First-principles data

r²SCAN gives Pd8AuSi2 in P1 a mean Bader basin volume (Pd) of 15.9 Å³, a mean Bader basin volume (Au) of 18.4 Å³ and a mean Bader basin volume (Si) of 10.2 Å³.
GGA-PBEsol predicts that Cr₄SiN₃ in P6₃/mmc (in the unit cell of Cr₄AlN₃) has a density of states within about 0.4 eV of the Fermi level of 0.947 states/eV per atom, a spin polarisation near the Fermi level of 21.54 % and a largest spin moment on one atom of 2.134 μB.
DFT-LDA gives zinc-blende AlAs in F-43m (+3% shear strain between [001] and [110]) an energy relative to the unstrained cell of 3.403 meV/atom and a shear stress of 1.607 GPa.
r²SCAN+U gives brownmillerite-type Ca₂Cr₂O₅ an energy of formation of -2.68 eV/atom.
r²SCAN gives Ti₆NiTe₂ in P-62m a states at Fermi level with spin-orbit coupling of 0.69 per eV per atom.
r²SCAN gives stannite CuZn₂GaSe₄ in I-42m an energy above hull of 4 meV/atom, a cohesive energy of 3.18 eV/atom and a density of 5.41 g/cm³.
HSE06 + SOC predicts that conduction electrons in AgAu₃S₂ in R-3m has a Seebeck coefficient at 300 K (doping 1e+18 per cm³) of -342 μV/K, a Seebeck coefficient at 300 K (doping 1e+19 per cm³) of -169 μV/K, a Seebeck coefficient at 300 K (doping 1e+20 per cm³) of -70 μV/K and a Seebeck coefficient at 300 K (doping 1e+21 per cm³) of -52 μV/K.
r²SCAN predicts that WPt₆Cu in P4/mmm has an interband ε2 (0.5 eV) of 57, an interband ε2 (0.75 eV) of 85, an interband ε2 (1 eV) of 66, an interband ε2 (1.25 eV) of 52, an interband ε2 (1.5 eV) of 45 and an interband ε2 (2 eV) of 51.